DFT (LDA) gives Ni25Si9 (space group P-3, trigonal) a magnetic moment per formula unit of 0.00 μB.
DFT (r2SCAN) gives V3Mn4Si (space group R-3m, rhombohedral) a total spin moment per formula unit of 4.98 μB.
DFT (PBE) predicts that Sr2Pd3O8 (space group R-3m, rhombohedral) has a net moment per formula unit of 0.00 μB.
hybrid DFT (HSE06) gives SrP (space group P-62m, hexagonal) a total spin moment of 0.00 μB/formula unit.
DFT (r2SCAN) gives VPt3 (space group P63/mmc) (remark: other calculations of this phase find no net moment) a total spin moment per formula unit of 1.13 μB.
rev-vdW-DF2 predicts that PbBi2Te2S2 (space group R-3m, rhombohedral) has a total spin moment per formula unit of 0.00 μB.
DFT (r2SCAN) predicts that CrCdO2 (space group R-3m, rhombohedral) (remark: another spin order may be lower) has a total magnetic moment per formula unit of 2.52 μB.
DFT (r2SCAN) gives Cu2NiMn3O8 (space group R-3m, rhombohedral) a magnetic moment of 7.0 μB/formula unit.
DFT (r2SCAN) gives HfZr3Mn4Si4 (space group Pm, monoclinic) a net moment of 0.02 μB/formula unit.
DFT (PBE) gives NbPtSn (space group F-43m, cubic) a magnetic moment per formula unit of 0.89 μB.
DFT (PBEsol) predicts that Nb6AlSn (space group Pm-3, cubic) has a total spin moment of 0.00 μB per formula unit.
r2SCAN+U gives CaFe2F6 (space group Fddd, orthorhombic) (remark: the magnetic order is undecided) a magnetic moment of 0.00 μB per formula unit.